Simulation summary

NiGeB₂O₆ [R3̄], temperature: 300 / r²SCAN+U (remark: without scattering by spins) / r2SCAN+U Boltzmann-transport lattice thermal conductivity κl along the highest-κ direction at 300 K 23.16 W/(m·K) / average κL at 300 K without isotope scattering (r2SCAN+U, phonon BTE) 21.87 W/(m·K) / r2SCAN+U phonon thermal conductivity in the a direction at 300 K from Boltzmann transport theory 23.16 W/(m·K) / b-axis κL at 300 K from the phonon BTE with r2SCAN+U 23.16 W/(m·K) / c-axis lattice thermal conductivity at 300 K from the Boltzmann transport equation with r2SCAN+U 17.05 W/(m·K)
MgCoMnF6 [P42nm], temperature: 300 / r²SCAN+U (remark: without scattering by spins) / r2SCAN+U Boltzmann-transport lattice thermal conductivity κl along the highest-κ direction at 300 K 7.94 W/(m·K) / average κL at 300 K without isotope scattering (r2SCAN+U, phonon BTE) 7.10 W/(m·K) / r2SCAN+U phonon thermal conductivity in the a direction at 300 K from Boltzmann transport theory 6.63 W/(m·K) / b-axis κL at 300 K from the phonon BTE with r2SCAN+U 6.63 W/(m·K) / c-axis lattice thermal conductivity at 300 K from the Boltzmann transport equation with r2SCAN+U 7.94 W/(m·K)